Computed values

HSE06 gives Ge3In2Te6 [R-3m, rhombohedral] (keeping the Ge3Bi2Te6 lattice) a calculated band-gap energy of 0.27 eV. HSE06 gives Mn2IrPtSn2 [P-4m2, tetragonal] a calculated band-gap energy of 0.00 eV. HSE06 gives Ta5W3 [R32] a calculated band-gap energy of 0.00 eV. SCAN0 gives CsHgScF6 [P312, trigonal] (keeping the CsHgGaF6 lattice) a calculated band-gap energy of 6.53 eV.